DFT results

When MgSn₂ZnO₄ (space group P4mm, No. 99) is calculated with SevenNet-0+D3(BJ) (machine-learned potential), the unit-cell volume is 111.8 Å³ and the number of formula units Z is 1.

We ran SevenNet-0 (machine-learned potential) on Ni₂AgCu₂Al₅ (space group C2/m, No. 12) and found that its unit-cell volume (20 atoms) is 287.6 Å³ and its volume per atom is 14.38 Å³.

We ran r²SCAN+U on Fe2O3 (space group R3m) and found that its unit-cell volume (hexagonal axes) is 160.8 Å³ and its number of formula units Z is 3.

We ran PBE+D3(BJ) on HfCl4 (space group P2/c) and found that its unit-cell volume is 276.8 Å³, its number of formula units Z is 2 and its volume per atom is 27.68 Å³.

We ran DFT (r2SCAN) on ordered Cd₀.₅Hg₀.₅S₀.₅Se₀.₅ (space group Pmm2, No. 25) and found that its unit-cell volume (4 atoms) is 110.0 Å³.

When ordered Cd₀.₂₅Zn₀.₇₅Se (space group P4̄3m, No. 215) is calculated with DFT-LDA, the unit-cell volume (8 atoms) is 187.7 Å³.

We ran DFT (PBE) on cubic lanthanum orthochromite (remark: not the ground state) and found that its unit-cell volume is 59.23 Å³, its number of atoms in the cell is 5 and its volume per atom is 11.85 Å³.

When BaAuSn₃ (space group I4mm, No. 107) is calculated with vdW-DF3-opt2, the unit-cell volume is 285.9 Å³ and the number of atoms in the cell is 10.

When TiTa₂Si₆ (space group C222, No. 21) is calculated with MACE-MPA-0 (machine-learned potential), the unit-cell volume is 258.1 Å³ and the number of atoms in the cell is 18.

We ran hybrid DFT (HSE06) on SrYCuS₃ (space group Pnma, No. 62) and found that its unit-cell volume (24 atoms) is 525.8 Å³ and its volume per atom is 21.91 Å³.

We ran DFT (r2SCAN) on Nb₅N₂ (space group C2/c, No. 15) and found that its unit-cell volume is 401.2 Å³ and its number of formula units Z is 4.

We ran DFT (PBEsol) on GaB₂ (space group P6/mmm, No. 191) and found that its unit-cell volume is 27.79 Å³ and its number of formula units Z is 1.

When Hf₂TiNi₃PdAs₄ (space group Pm, No. 6) is calculated with DFT (r2SCAN), the unit-cell volume (11 atoms) is 175.2 Å³.

We ran DFT (r2SCAN) on Be₄Ge₅Sb₆Te (space group F4̄3m, No. 216) and found that its unit-cell volume (Z = 4) is 1582 Å³.

When Ti₄AlPbC₂ (space group P6₃/mmc, No. 194) is calculated with DFT (r2SCAN), the unit-cell volume is 236.2 Å³, the number of formula units Z is 2 and the volume per atom is 14.76 Å³.

When TmNiSn (space group Pnma) is calculated with DFT (PBE), the unit-cell volume is 237.8 Å³ and the number of formula units Z is 4.